Calculated properties

Task: estimate the r2SCAN meta-GGA result for the barium strontium iridium nitride BaSrIr2N2 (space group P-4m2).
Answer: energy above the convex hull 20 meV atom⁻¹, cohesive energy Ec 5.30 eV atom⁻¹, DOS(EF) 0.30 per eV per atom, unrenormalized Sommerfeld coefficient γ0 4.26 mJ/(mol K²), density ρ 8.99 g/cm3 and formation energy E_f calculated with spin–orbit coupling (SOC) -0.682 eV atom⁻¹

Task: estimate the r2SCAN meta-GGA result for intermetallic BaSr8In2 (space group C2/m).
Answer: energy above the convex hull 54 meV atom⁻¹, cohesive energy Ec 2.13 eV atom⁻¹, DOS(EF) 0.71 per eV per atom, unrenormalized Sommerfeld coefficient γ0 18.4 mJ/(mol K²) and density ρ 3.32 g/cm3

Q: What does r2SCAN meta-GGA give for the barium yttrium ruthenium oxide Ba3YRu2O9 (space group P-3m1)?
A: The energy above the convex hull is 11 meV atom⁻¹, the cohesive energy Ec is 5.73 eV atom⁻¹, the DOS(EF) is 0.18 per eV per atom, the unrenormalized Sommerfeld coefficient γ0 is 6.5 mJ/(mol K²) and the density ρ is 6.70 g/cm3.

Q: What does r2SCAN meta-GGA give for Au3Zn2 (space group Fdd2)?
A: The energy above the convex hull is 5 meV atom⁻¹, the cohesive energy Ec is 2.84 eV atom⁻¹, the DOS(EF) is 0.22 per eV per atom, the unrenormalized Sommerfeld coefficient γ0 is 2.55 mJ/(mol K²), the density ρ is 14.85 g/cm3 and the formation energy E_f calculated with spin–orbit coupling (SOC) is -0.205 eV atom⁻¹.

Task: estimate the r²SCAN+U result for Sr2MnO3Cl (space group P4/nmm).
Answer: energy above the convex hull 3 meV atom⁻¹, DOS(EF) 0.12 per eV per atom, unrenormalized Sommerfeld coefficient γ0 2.03 mJ/(mol K²) and density ρ 4.72 g/cm3

Task: estimate the r2SCAN meta-GGA result for intermetallic Mg2Pt9Sn (space group P4/mmm).
Answer: energy above the convex hull 3 meV atom⁻¹, cohesive energy Ec 5.37 eV atom⁻¹, DOS(EF) 0.74 per eV per atom, unrenormalized Sommerfeld coefficient γ0 21.0 mJ/(mol K²), density ρ 17.13 g/cm3 and formation energy E_f calculated with spin–orbit coupling (SOC) -0.515 eV atom⁻¹

Task: estimate the r2SCAN meta-GGA result for intermetallic La6InGa5 (space group Immm).
Answer: energy above the convex hull 68 meV atom⁻¹, cohesive energy Ec 3.97 eV atom⁻¹, DOS(EF) 0.43 per eV per atom, unrenormalized Sommerfeld coefficient γ0 12.2 mJ/(mol K²) and density ρ 6.51 g/cm3

Q: What does r2SCAN meta-GGA give for LaNi2Sn2 (space group P21/m)?
A: The energy above the convex hull is 0.0 meV atom⁻¹, the cohesive energy Ec is 4.53 eV atom⁻¹, the DOS(EF) is 0.61 per eV per atom, the unrenormalized Sommerfeld coefficient γ0 is 7.25 mJ/(mol K²), the density ρ is 8.08 g/cm3 and the formation energy E_f calculated with spin–orbit coupling (SOC) is -0.578 eV atom⁻¹.

Task: estimate the r2SCAN meta-GGA result for intermetallic Mg5PdAu6 (space group Immm).
Answer: energy above the convex hull 26 meV atom⁻¹, cohesive energy Ec 3.33 eV atom⁻¹, DOS(EF) 0.29 per eV per atom, unrenormalized Sommerfeld coefficient γ0 8.3 mJ/(mol K²), density ρ 11.39 g/cm3 and formation energy E_f calculated with spin–orbit coupling (SOC) -0.565 eV atom⁻¹

Q: What does r2SCAN meta-GGA give for intermetallic Au7Zn2Ga2 (space group C2/m)?
A: The energy above the convex hull is 73 meV atom⁻¹, the cohesive energy Ec is 3.07 eV atom⁻¹, the DOS(EF) is 0.28 per eV per atom, the unrenormalized Sommerfeld coefficient γ0 is 7.4 mJ/(mol K²), the density ρ is 13.95 g/cm3 and the formation energy E_f calculated with spin–orbit coupling (SOC) is -0.115 eV atom⁻¹.

Task: estimate the r2SCAN meta-GGA result for intermetallic Mg8ZnIn2 (space group Immm).
Answer: energy above the convex hull 32 meV atom⁻¹, cohesive energy Ec 1.88 eV atom⁻¹, DOS(EF) 0.31 per eV per atom, unrenormalized Sommerfeld coefficient γ0 8.1 mJ/(mol K²) and density ρ 3.38 g/cm3

Q: What does r²SCAN+U+rVV10 give for Rb3NaMn2Br9 (space group P-3m1)?
A: The energy above the convex hull is 31 meV atom⁻¹, the DOS(EF) is 0.13 per eV per atom, the unrenormalized Sommerfeld coefficient γ0 is 4.7 mJ/(mol K²) and the density ρ is 4.02 g/cm3.